Simulation summary

VAu (P4/nmm) by PBEsol -> cell volume (Z = 2) 60.11 Å³
HgTe3Zn2 (I212121) by PBEsol -> unit cell volume 643.6 Å³, number of atoms in the cell 24, volume per atom 26.82 Å³
CuSn2Sr (Cmcm) by r2SCAN -> unit cell volume (Z = 4) 407.5 Å³, volume per atom 25.47 Å³
Ce3InK4S8 (R-3m) by r2SCAN+rVV10 -> cell volume (hexagonal axes, 48 atoms) 1294 Å³, volume per atom 26.95 Å³
C3Cr2Tm2 (C2/m) by r2SCAN -> volume of the conventional unit cell 181.3 Å³, number of formula units Z 2, volume per atom 12.95 Å³
B13Ge2 (R-3m) by PET-OMAD-S (machine-learned potential) -> cell volume (hexagonal axes) 419.9 Å³, number of formula units Z 3, volume per atom 9.331 Å³
Co3Fe2Ni3 (P4mm) by PBEsol -> unit cell volume (Z = 1) 84.44 Å³, volume per atom 10.56 Å³
AlAs4B2In (R3m) by PET-MAD-S 1.6 (machine-learned potential) -> unit cell volume (hexagonal axes) 463.5 Å³, number of atoms in the cell 24, volume per atom 19.31 Å³
Nb3Ta2W3 (Immm) by PET-MAD-S 1.6 (machine-learned potential) -> conventional cell volume 276.4 Å³, number of atoms in the cell 16
Al4As4CdS (R3m) by PET-OMat-S (machine-learned potential) -> cell volume V (hexagonal axes) 718.9 Å³, number of atoms in the cell 30
CoMo2Pt5 (Amm2) by SevenNet-0 (machine-learned potential) -> unit cell volume (Z = 2) 241.6 Å³
cubic NV by r2SCAN, at 300 K with vibrations -> unit cell volume (8 atoms) 72.00 Å³